MgCr₂F₁₂ [P1̄] by r2SCAN + SOC => orbital magnetic moment of chromium with spins along [1 −0.18 −0.15] -0.008 Bohr magnetons, orbital magnetic moment of chromium with spins along [0.80 −1 1] -0.033 Bohr magnetons
Ti₂CoPt₂CuAl₂ [P4̄m2] by r2SCAN + SOC => local orbital moment on Ti for spin quantisation along the a axis 0.010 Bohr magnetons
FeCo2GaN [P4/mmm] by r2SCAN + SOC => orbital moment μL of N for spins parallel to the c axis 0.004 Bohr magnetons, local orbital moment on Co for spin quantisation along the a axis 0.028 Bohr magnetons, local orbital moment on N for spin quantisation along the a axis 0.000 Bohr magnetons
NaTl₂V₃F₁₂ [R3̄m] by r2SCAN + SOC => orbital moment μL of V for spins parallel to the c axis -0.044 Bohr magnetons, local orbital moment on V for spin quantisation along the a axis -0.027 Bohr magnetons
CrRhIr₆ [P4/mmm] by r2SCAN + SOC => orbital moment μL of Cr for spins parallel to the c axis 0.057 Bohr magnetons, local orbital moment on Cr for spin quantisation along the a axis 0.072 Bohr magnetons
La2MnPt6B [R-3m] by r2SCAN + SOC => orbital moment μL of La for spins parallel to the c axis -0.001 Bohr magnetons, orbital moment μL of Mn for spins parallel to the c axis 0.000 Bohr magnetons, orbital moment μL of Pt for spins parallel to the c axis 0.004 Bohr magnetons, local orbital moment on Pt for spin quantisation along the a axis 0.008 Bohr magnetons
Ti₂Mn₅AlB₂ [P4/mbm] by r2SCAN + SOC => orbital moment μL of Ti for spins parallel to the c axis -0.009 Bohr magnetons, local orbital moment on Ti for spin quantisation along the a axis -0.010 Bohr magnetons
ScZrV₂Sb₂ [I4mm] by r2SCAN + SOC => orbital moment μL of V for spins parallel to the c axis -0.019 Bohr magnetons, local orbital moment on V for spin quantisation along the a axis -0.016 Bohr magnetons
NaMn(CO₃)₂ [P1̄] by r2SCAN + SOC => orbital magnetic moment of manganese with spins along [0.88 1 0.49] -0.024 Bohr magnetons
K3NiO2 [P42/mnm] by r2SCAN + SOC => orbital moment μL of Ni for spins parallel to the c axis 0.042 Bohr magnetons, orbital moment μL of O for spins parallel to the c axis 0.000 Bohr magnetons, local orbital moment on Ni for spin quantisation along the a axis 0.059 Bohr magnetons, local orbital moment on O for spin quantisation along the a axis 0.004 Bohr magnetons